{"compound": "MnNd7Br12", "space_group": "R-3", "method": "r2SCAN+rVV10", "conventional cell volume (hexagonal axes, Z = 3) [Å³]": 2018, "volume per atom [Å³]": 33.64}
{"compound": "SrOHF", "space_group": "P4/nmm", "method": "r2SCAN+rVV10", "volume of the unit cell (Z = 2) [Å³]": 92.08, "volume per atom [Å³]": 11.51}